compound & space group & functional & result \\
\hline
Y$_{2}$PtCu$_{3}$Ge$_{4}$ & P$\bar{4}$m2 & r2SCAN & energy above hull (E$_{hull}$) 50 meV atom⁻¹; cohesive energy of the solid 4.71 eV atom⁻¹; N(E$_{F}$) 0.31 per eV per atom; Sommerfeld parameter γ from the bare DOS at E$_{F}$ 7.3 mJ/(mol K²); density 8.26 g/cm³; energy of formation including the spin-orbit interaction -0.597 eV atom⁻¹ \\
Ca$_{3}$Rh$_{2}$Ga$_{3}$ & Pnma & r2SCAN & energy above hull (E$_{hull}$) 11 meV atom⁻¹; cohesive energy of the solid 3.90 eV atom⁻¹; N(E$_{F}$) 0.49 per eV per atom; Sommerfeld parameter γ from the bare DOS at E$_{F}$ 9.28 mJ/(mol K²); density 5.11 g/cm³ \\
WNi$_{5}$Ir$_{6}$ & Immm & r2SCAN & energy above hull (E$_{hull}$) 79 meV atom⁻¹; cohesive energy of the solid 6.22 eV atom⁻¹; N(E$_{F}$) 0.86 per eV per atom; Sommerfeld parameter γ from the bare DOS at E$_{F}$ 24.5 mJ/(mol K²); density 17.5 g/cm³; energy of formation including the spin-orbit interaction -0.063 eV atom⁻¹ \\
YSc2Pd4Ga & R-3m & r2SCAN & energy above hull (E$_{hull}$) 78 meV atom⁻¹; cohesive energy of the solid 4.78 eV atom⁻¹; N(E$_{F}$) 0.55 per eV per atom; Sommerfeld parameter γ from the bare DOS at E$_{F}$ 10.40 mJ/(mol K²); density 7.73 g/cm³ \\
MgRhGa$_{2}$ & Cmcm & r2SCAN & energy above hull (E$_{hull}$) 44 meV atom⁻¹; cohesive energy of the solid 3.74 eV atom⁻¹; N(E$_{F}$) 0.34 per eV per atom; Sommerfeld parameter γ from the bare DOS at E$_{F}$ 3.24 mJ/(mol K²); density 7.01 g/cm³ \\
UMo$_{13}$P$_{9}$ & P$\bar{6}$m2 & r2SCAN & energy above hull (E$_{hull}$) 11 meV atom⁻¹; cohesive energy of the solid 5.34 eV atom⁻¹; N(E$_{F}$) 0.45 per eV per atom; Sommerfeld parameter γ from the bare DOS at E$_{F}$ 24.2 mJ/(mol K²); density 8.70 g/cm³; energy of formation including the spin-orbit interaction -0.600 eV atom⁻¹ \\
Y$_{3}$Ni$_{4}$Sn$_{2}$Si$_{2}$ & Immm & r2SCAN & energy above hull (E$_{hull}$) 94 meV atom⁻¹; cohesive energy of the solid 4.95 eV atom⁻¹; N(E$_{F}$) 0.67 per eV per atom; Sommerfeld parameter γ from the bare DOS at E$_{F}$ 17.5 mJ/(mol K²); density 6.72 g/cm³; energy of formation including the spin-orbit interaction -0.690 eV atom⁻¹ \\
CaPtBi$_{2}$ & P4/nmm & r²SCAN+rVV10 & energy above hull (E$_{hull}$) 64 meV atom⁻¹; cohesive energy of the solid 3.95 eV atom⁻¹; N(E$_{F}$) 0.41 per eV per atom; Sommerfeld parameter γ from the bare DOS at E$_{F}$ 3.84 mJ/(mol K²); density 10.56 g/cm³; energy of formation including the spin-orbit interaction -0.541 eV atom⁻¹ \\
SrCu6Zn6 & Immm & r2SCAN & energy above hull (E$_{hull}$) 47 meV atom⁻¹; cohesive energy of the solid 2.73 eV atom⁻¹; N(E$_{F}$) 0.33 per eV per atom; Sommerfeld parameter γ from the bare DOS at E$_{F}$ 10.0 mJ/(mol K²); density 7.59 g/cm³ \\
Ba$_{6}$Ag$_{3}$O & Cmc2$_{1}$ & r2SCAN & energy above hull (E$_{hull}$) 43 meV atom⁻¹; cohesive energy of the solid 3.04 eV atom⁻¹; N(E$_{F}$) 0.85 per eV per atom; Sommerfeld parameter γ from the bare DOS at E$_{F}$ 20.0 mJ/(mol K²); density 4.60 g/cm³ \\
ScCu$_{2}$AgGa$_{2}$ & P$\bar{3}$m1 & r2SCAN & energy above hull (E$_{hull}$) 71 meV atom⁻¹; cohesive energy of the solid 3.67 eV atom⁻¹; N(E$_{F}$) 0.45 per eV per atom; Sommerfeld parameter γ from the bare DOS at E$_{F}$ 6.36 mJ/(mol K²); density 7.49 g/cm³ \\
Sc$_{3}$MgN & Cm & r2SCAN & energy above hull (E$_{hull}$) 74 meV atom⁻¹; cohesive energy of the solid 4.54 eV atom⁻¹; N(E$_{F}$) 0.68 per eV per atom; Sommerfeld parameter γ from the bare DOS at E$_{F}$ 8.00 mJ/(mol K²); density 3.01 g/cm³ \\
EuMgGa$_{3}$ & I$\bar{4}$m2 & r2SCAN & energy above hull (E$_{hull}$) 0.0 meV atom⁻¹; cohesive energy of the solid 2.98 eV atom⁻¹; N(E$_{F}$) 0.32 per eV per atom; Sommerfeld parameter γ from the bare DOS at E$_{F}$ 3.80 mJ/(mol K²); density 6.09 g/cm³ \\
YPt$_{4}$Zn$_{2}$Al & R$\bar{3}$m & r2SCAN & energy above hull (E$_{hull}$) 73 meV atom⁻¹; cohesive energy of the solid 5.07 eV atom⁻¹; N(E$_{F}$) 0.39 per eV per atom; Sommerfeld parameter γ from the bare DOS at E$_{F}$ 7.44 mJ/(mol K²); density 12.94 g/cm³; energy of formation including the spin-orbit interaction -0.868 eV atom⁻¹ \\
HfFe$_{4}$Au & F$\bar{4}$3m & r2SCAN & energy above hull (E$_{hull}$) 65 meV atom⁻¹; cohesive energy of the solid 4.89 eV atom⁻¹; N(E$_{F}$) 0.37 per eV per atom; Sommerfeld parameter γ from the bare DOS at E$_{F}$ 5.28 mJ/(mol K²); density 11.88 g/cm³; energy of formation including the spin-orbit interaction -0.164 eV atom⁻¹ \\
Ni$_{9}$Pt$_{2}$Sb & P4/mmm & r2SCAN & energy above hull (E$_{hull}$) 36 meV atom⁻¹; cohesive energy of the solid 4.72 eV atom⁻¹; N(E$_{F}$) 1.12 per eV per atom; Sommerfeld parameter γ from the bare DOS at E$_{F}$ 31.8 mJ/(mol K²); density 11.89 g/cm³; energy of formation including the spin-orbit interaction -0.073 eV atom⁻¹ \\
Ag$_{4}$InAl$_{2}$ & P3m1 & r2SCAN & energy above hull (E$_{hull}$) 63 meV atom⁻¹; cohesive energy of the solid 3.00 eV atom⁻¹; N(E$_{F}$) 0.27 per eV per atom; Sommerfeld parameter γ from the bare DOS at E$_{F}$ 4.41 mJ/(mol K²); density 8.04 g/cm³ \\
ZnMn2Te4 & Fd-3m & r²SCAN+rVV10 & energy above hull (E$_{hull}$) 38 meV atom⁻¹; cohesive energy of the solid 3.11 eV atom⁻¹; N(E$_{F}$) 0.37 per eV per atom; Sommerfeld parameter γ from the bare DOS at E$_{F}$ 6.09 mJ/(mol K²); density 6.05 g/cm³; energy of formation including the spin-orbit interaction -0.449 eV atom⁻¹ \\
Y$_{2}$TiPt$_{2}$In$_{3}$ & Amm2 & r2SCAN & energy above hull (E$_{hull}$) 92 meV atom⁻¹; cohesive energy of the solid 4.77 eV atom⁻¹; N(E$_{F}$) 0.50 per eV per atom; Sommerfeld parameter γ from the bare DOS at E$_{F}$ 9.44 mJ/(mol K²); density 9.24 g/cm³; energy of formation including the spin-orbit interaction -0.826 eV atom⁻¹ \\
orthorhombic BaVTe3 & Cmc2_1 & r²SCAN+rVV10 & energy above hull (E$_{hull}$) 125 meV atom⁻¹; cohesive energy of the solid 3.98 eV atom⁻¹; N(E$_{F}$) 0.30 per eV per atom; Sommerfeld parameter γ from the bare DOS at E$_{F}$ 3.60 mJ/(mol K²); density 6.14 g/cm³; energy of formation including the spin-orbit interaction -1.050 eV atom⁻¹ \\
Hf6InAl & P4/mmm & r2SCAN & energy above hull (E$_{hull}$) 9 meV atom⁻¹; cohesive energy of the solid 5.73 eV atom⁻¹; N(E$_{F}$) 0.73 per eV per atom; Sommerfeld parameter γ from the bare DOS at E$_{F}$ 13.76 mJ/(mol K²); density 12.08 g/cm³; energy of formation including the spin-orbit interaction -0.212 eV atom⁻¹ \\
VRhPt$_{2}$ & Ama2 & r2SCAN & energy above hull (E$_{hull}$) 14 meV atom⁻¹; cohesive energy of the solid 5.85 eV atom⁻¹; N(E$_{F}$) 0.76 per eV per atom; Sommerfeld parameter γ from the bare DOS at E$_{F}$ 7.16 mJ/(mol K²); density 15.81 g/cm³; energy of formation including the spin-orbit interaction -0.475 eV atom⁻¹ \\
K$_{2}$PaTiTe$_{4}$ & P2/m & r²SCAN+rVV10 & energy above hull (E$_{hull}$) 37 meV atom⁻¹; cohesive energy of the solid 4.08 eV atom⁻¹; N(E$_{F}$) 0.03 per eV per atom; Sommerfeld parameter γ from the bare DOS at E$_{F}$ 0.56 mJ/(mol K²); density 5.47 g/cm³; energy of formation including the spin-orbit interaction -1.123 eV atom⁻¹ \\
Sc4Ni2PdZn & R-3m & r2SCAN & energy above hull (E$_{hull}$) 26 meV atom⁻¹; cohesive energy of the solid 4.41 eV atom⁻¹; N(E$_{F}$) 0.74 per eV per atom; Sommerfeld parameter γ from the bare DOS at E$_{F}$ 13.84 mJ/(mol K²); density 5.77 g/cm³ \\
NdMgNi$_{4}$H$_{4}$ & Pmn2$_{1}$ & r2SCAN & energy above hull (E$_{hull}$) 78 meV atom⁻¹; N(E$_{F}$) 0.20 per eV per atom; Sommerfeld parameter γ from the bare DOS at E$_{F}$ 4.6 mJ/(mol K²); density 6.74 g/cm³; μ$_{net}$ without 4f moments 0.00 μB per formula unit \\
Y$_{6}$AuS$_{5}$ & C2/m & r2SCAN & energy above hull (E$_{hull}$) 0.0 meV atom⁻¹; cohesive energy of the solid 5.62 eV atom⁻¹; N(E$_{F}$) 0.36 per eV per atom; Sommerfeld parameter γ from the bare DOS at E$_{F}$ 10.2 mJ/(mol K²); density 5.60 g/cm³; energy of formation including the spin-orbit interaction -2.061 eV atom⁻¹ \\
MnTi$_{5}$S$_{10}$ & P$\bar{3}$m1 & r²SCAN+rVV10 & energy above hull (E$_{hull}$) 59 meV atom⁻¹; cohesive energy of the solid 5.15 eV atom⁻¹; N(E$_{F}$) 0.22 per eV per atom; Sommerfeld parameter γ from the bare DOS at E$_{F}$ 8.5 mJ/(mol K²); density 3.45 g/cm³ \\
LiAcPt$_{2}$Si$_{2}$ & P$\bar{3}$m1 & r2SCAN & energy above hull (E$_{hull}$) 0.0 meV atom⁻¹; cohesive energy of the solid 5.30 eV atom⁻¹; N(E$_{F}$) 0.35 per eV per atom; Sommerfeld parameter γ from the bare DOS at E$_{F}$ 4.92 mJ/(mol K²); density 10.09 g/cm³; energy of formation including the spin-orbit interaction -0.979 eV atom⁻¹ \\
MnPd$_{4}$Au & C2/m & r2SCAN & energy above hull (E$_{hull}$) 8 meV atom⁻¹; cohesive energy of the solid 4.12 eV atom⁻¹; N(E$_{F}$) 0.43 per eV per atom; Sommerfeld parameter γ from the bare DOS at E$_{F}$ 6.06 mJ/(mol K²); density 12.23 g/cm³; energy of formation including the spin-orbit interaction -0.285 eV atom⁻¹ \\
Ag3ZnGa7 & C2/m & r2SCAN & energy above hull (E$_{hull}$) 123 meV atom⁻¹; cohesive energy of the solid 2.62 eV atom⁻¹; N(E$_{F}$) 0.31 per eV per atom; Sommerfeld parameter γ from the bare DOS at E$_{F}$ 8.1 mJ/(mol K²); density 7.21 g/cm³ \\
LaBrCl & Cmcm & r²SCAN+rVV10 & energy above hull (E$_{hull}$) 42 meV atom⁻¹; cohesive energy of the solid 4.62 eV atom⁻¹; N(E$_{F}$) 0.30 per eV per atom; Sommerfeld parameter γ from the bare DOS at E$_{F}$ 2.13 mJ/(mol K²); density 5.13 g/cm³ \\
Zr$_{6}$ZnGa$_{2}$ & P$\bar{6}$2m & r2SCAN & energy above hull (E$_{hull}$) 54 meV atom⁻¹; cohesive energy of the solid 4.96 eV atom⁻¹; N(E$_{F}$) 1.07 per eV per atom; Sommerfeld parameter γ from the bare DOS at E$_{F}$ 22.77 mJ/(mol K²); density 6.76 g/cm³ \\